Computed values

We ran r2SCAN+rVV10 on triclinic C₉H₁₀N₄O₂S in #2 and found that its formation energy from the elements is -0.2 eV per atom.